DFT results

1. Ag3PTe4 (Pmn21), holes: r2SCAN + spin-orbit coupling (remark: The undoped crystal's own electrons and holes change the coefficient by 10 μV/K or more up to 10¹⁸ per cm³ at 300 K, up to 10¹⁹ at 600 K and up to 10²⁰ at 900 K, and the second set's often at heavier doping and lower temperature too. Those values hang on the gap, and on giving electrons and holes the same relaxation time. r2SCAN usually makes a gap too narrow. HSE06 gives these bands a gap of 0.52 eV) maximum PF/τ at 600 K with a Seebeck coefficient of at least 100 μV/K in magnitude 14 ×10¹⁰ W/(m K² s)